kesterite Ag<sub>2</sub>ZnSnTe<sub>4</sub>, temperature: 300 by DFT-PBEsol → share of the heat-carrying phonons' scattering that is by four-phonon collisions at 300 K by the Boltzmann equation in PBEsol 26.0 %, free path beyond which half of the heat is carried at 300 K by the Boltzmann equation in PBEsol 118.4 nm